* monoclinic Bi2InO4F (C2/m), +1.6% biaxial strain in the (001) plane, other dimensions held: PBEsol optical absorption threshold at 10 per micron 3.228 eV, reflectance R at λ = 589 nm 21.51 %, index of refraction at 589 nm 2.730, 589 nm extinction coefficient 0.004, index of refraction at 193 nm 2.079, 193 nm extinction coefficient 1.649
* α-WO3 (P4/ncc), +1.5% uniaxial strain along [001]: PBEsol optical absorption threshold at 10 per micron 1.927 eV
* hexagonal SiO2 (P6_322), -1.6% uniaxial strain along [11-20]: HSE06 optical absorption threshold at 10 per micron 9.686 eV, reflectance R at λ = 589 nm 2.868 %, index of refraction at 589 nm 1.408, 589 nm extinction coefficient 0.000, index of refraction at 193 nm 1.482, 193 nm extinction coefficient 0.000 [expt.: unstrained SiO2 (amorphous): refractive index = 1.458 (visible)]
* monoclinic SnPb5S3Se3 (Cm): r²SCAN optical absorption threshold at 10 per micron 1.619 eV, reflectance R at λ = 589 nm 46.67 %, index of refraction at 589 nm 4.997, 589 nm extinction coefficient 1.232, index of refraction at 193 nm 0.878, 193 nm extinction coefficient 1.572
* hexagonal Mg2In2O5 (P6_3/mmc): HSE06 optical absorption threshold at 10 per micron 4.072 eV, reflectance R at λ = 589 nm 9.062 %, index of refraction at 589 nm 1.861, 589 nm extinction coefficient 0.000, index of refraction at 193 nm 1.916, 193 nm extinction coefficient 0.409
* tetragonal Ga4P3As (I-42m), on the lattice of Ga4P3Sb: PBEsol optical absorption threshold at 10 per micron 2.080 eV, reflectance R at λ = 589 nm 42.05 %, index of refraction at 589 nm 4.628, 589 nm extinction coefficient 0.520, index of refraction at 193 nm 1.072, 193 nm extinction coefficient 2.653
* Fr2NaLiSe2 (P-4m2): HSE06 optical absorption threshold at 10 per micron 3.889 eV, reflectance R at λ = 589 nm 13.11 %, index of refraction at 589 nm 2.135, 589 nm extinction coefficient 0.000, index of refraction at 193 nm 1.698, 193 nm extinction coefficient 1.491
* orthorhombic CuGaO2 (Pna2_1), -0.8% uniaxial strain along [001]: PBEsol optical absorption threshold at 10 per micron 1.906 eV, reflectance R at λ = 589 nm 19.80 %, index of refraction at 589 nm 2.428, 589 nm extinction coefficient 0.599, index of refraction at 193 nm 1.853, 193 nm extinction coefficient 0.792
* rhombohedral SiCl3 (R-3): HSEsol optical absorption threshold at 10 per micron 6.478 eV, reflectance R at λ = 589 nm 6.892 %, index of refraction at 589 nm 1.712, 589 nm extinction coefficient 0.000, index of refraction at 193 nm 2.343, 193 nm extinction coefficient 0.068
* antifluorite Mg2C: PBEsol optical absorption threshold at 10 per micron 2.279 eV, reflectance R at λ = 589 nm 32.80 %, index of refraction at 589 nm 3.665, 589 nm extinction coefficient 0.227, index of refraction at 193 nm 2.194, 193 nm extinction coefficient 2.496
* tetragonal Al2GeS (I-42d), at 6 GPa: HSE06 optical absorption threshold at 10 per micron 2.890 eV, reflectance R at λ = 589 nm 28.59 %, index of refraction at 589 nm 3.298, 589 nm extinction coefficient 0.021, index of refraction at 193 nm 1.908, 193 nm extinction coefficient 2.297
* rhombohedral ZrTiPd2Si2 (R3m), +1.6% biaxial strain in the (11-20) plane: r²SCAN optical absorption threshold at 10 per micron 1.606 eV, reflectance R at λ = 589 nm 56.42 %, index of refraction at 589 nm 5.604, 589 nm extinction coefficient 2.798, index of refraction at 193 nm 1.679, 193 nm extinction coefficient 2.674
* tetragonal SrPbSn2O6 (I-42m), +1.5% biaxial strain in the (100) plane: PBEsol optical absorption threshold at 10 per micron 3.245 eV, reflectance R at λ = 589 nm 19.67 %, index of refraction at 589 nm 2.594, 589 nm extinction coefficient 0.013, index of refraction at 193 nm 1.942, 193 nm extinction coefficient 1.259
* cubic Rb2NaIrO6 (Fm-3m): mBJ optical absorption threshold at 10 per micron 1.754 eV, reflectance R at λ = 589 nm 52.05 %, index of refraction at 589 nm 4.075, 589 nm extinction coefficient 2.870, index of refraction at 193 nm 2.216, 193 nm extinction coefficient 0.107
* rhombohedral InAl3BP5 (R3m), on the lattice of InAl3BAs5: HSE06 optical absorption threshold at 10 per micron 2.938 eV, reflectance R at λ = 589 nm 26.58 %, index of refraction at 589 nm 3.124, 589 nm extinction coefficient 0.111, index of refraction at 193 nm 1.864, 193 nm extinction coefficient 2.921
* K2Au2ZrTe4 (C222): r²SCAN optical absorption threshold at 10 per micron 1.688 eV, reflectance R at λ = 589 nm 38.06 %, index of refraction at 589 nm 3.570, 589 nm extinction coefficient 1.473, index of refraction at 193 nm 1.800, 193 nm extinction coefficient 1.744
* Ga2B3P5 (Cm): PBEsol optical absorption threshold at 10 per micron 2.885 eV, reflectance R at λ = 589 nm 33.81 %, index of refraction at 589 nm 3.777, 589 nm extinction coefficient 0.081, index of refraction at 193 nm 1.765, 193 nm extinction coefficient 3.350
* orthorhombic NaCuSe (Cmme): DD-r²SCANH optical absorption threshold at 10 per micron 4.474 eV, reflectance R at λ = 589 nm 14.09 %, index of refraction at 589 nm 2.202, 589 nm extinction coefficient 0.000, index of refraction at 193 nm 1.942, 193 nm extinction coefficient 1.631
* YCuMoWO8 (P1): r²SCAN optical absorption threshold at 10 per micron 1.545 eV, index of refraction at 589 nm 2.073, index of refraction at 193 nm 1.651, 193 nm extinction coefficient 1.034
* reidite (ZrSiO4) (I41/a): SCAN optical absorption threshold at 10 per micron 4.920 eV, reflectance R at λ = 589 nm 12.24 %, index of refraction at 589 nm 2.076, 589 nm extinction coefficient 0.000, index of refraction at 193 nm 2.618, 193 nm extinction coefficient 0.525 [expt.: ZrSiO4 (zircon): refractive index = 1.923 (at 589 nm, 293 K, birefringent crystal)]
* cubic CsYbF3 (Pm-3m): PBEsol optical absorption threshold at 10 per micron 8.317 eV, reflectance R at λ = 589 nm 5.717 %, index of refraction at 589 nm 1.629, 589 nm extinction coefficient 0.000, index of refraction at 193 nm 1.805, 193 nm extinction coefficient 0.000
* cubic perovskite RbCdF3: DD-r²SCANH optical absorption threshold at 10 per micron 9.970 eV, reflectance R at λ = 589 nm 2.733 %, index of refraction at 589 nm 1.396, 589 nm extinction coefficient 0.000, index of refraction at 193 nm 1.450, 193 nm extinction coefficient 0.000
* orthorhombic YbI2 (Pnnm), +5.4% shear strain between [001] and [100]: MS2 optical absorption threshold at 10 per micron 4.844 eV, reflectance R at λ = 589 nm 12.12 %, index of refraction at 589 nm 2.068, 589 nm extinction coefficient 0.000, index of refraction at 193 nm 2.292, 193 nm extinction coefficient 1.597
* rhombohedral SrAsH (R3m), +0.75% biaxial strain in the (0001) plane: r²SCAN-L optical absorption threshold at 10 per micron 2.091 eV, reflectance R at λ = 589 nm 30.15 %, index of refraction at 589 nm 3.356, 589 nm extinction coefficient 0.494, index of refraction at 193 nm 1.780, 193 nm extinction coefficient 1.770
* MoO3-II (P21/m), -1% biaxial strain in the (001) plane: HSE06 optical absorption threshold at 10 per micron 4.232 eV, reflectance R at λ = 589 nm 17.51 %, index of refraction at 589 nm 2.439, 589 nm extinction coefficient 0.000, index of refraction at 193 nm 1.891, 193 nm extinction coefficient 1.770 [expt.: unstrained MoO3 (Pnma): refractive index = 2.3]
* SrCuSF (P4/nmm), -3.6% uniaxial strain along [001]: HSE06 optical absorption threshold at 10 per micron 3.835 eV, reflectance R at λ = 589 nm 14.39 %, index of refraction at 589 nm 2.223, 589 nm extinction coefficient 0.000, index of refraction at 193 nm 2.265, 193 nm extinction coefficient 1.146
* tetragonal LaYZn2As2O2 (P4mm), 1 + 1 superlattice: r²SCAN optical absorption threshold at 10 per micron 2.624 eV, reflectance R at λ = 589 nm 31.31 %, index of refraction at 589 nm 3.541, 589 nm extinction coefficient 0.045, index of refraction at 193 nm 1.456, 193 nm extinction coefficient 1.882
* β-PbO (Pbcm), +2% uniaxial strain along [010]: AK13 optical absorption threshold at 10 per micron 3.539 eV, reflectance R at λ = 589 nm 17.63 %, index of refraction at 589 nm 2.447, 589 nm extinction coefficient 0.000, index of refraction at 193 nm 2.062, 193 nm extinction coefficient 1.468 [expt.: unstrained PbO (massicot, Pbcm): refractive index = 2.61 (at 589 nm)]
* monoclinic Ta2O5 (C2/m), at 6 GPa: TM optical absorption threshold at 10 per micron 3.339 eV, reflectance R at λ = 589 nm 18.41 %, index of refraction at 589 nm 2.503, 589 nm extinction coefficient 0.001, index of refraction at 193 nm 1.968, 193 nm extinction coefficient 1.227 [expt.: Ta2O5 (phase not stated) at ambient pressure: refractive index = 2.28 (at 400 nm)]
* rhombohedral CdSnO3 (R-3c), +2% biaxial strain in the (0001) plane, other dimensions held: DD-r²SCANH optical absorption threshold at 10 per micron 3.812 eV, reflectance R at λ = 589 nm 11.92 %, index of refraction at 589 nm 2.054, 589 nm extinction coefficient 0.000, index of refraction at 193 nm 2.179, 193 nm extinction coefficient 0.460